First-principles data

* monoclinic LiMg2Cd2AlTe6(101) slab [C2]: HSE06, as a correction to r2SCAN+rVV10 HSE06 ionization potential of the most stable surface 6.06 eV, surface HSE06 electron affinity 3.31 eV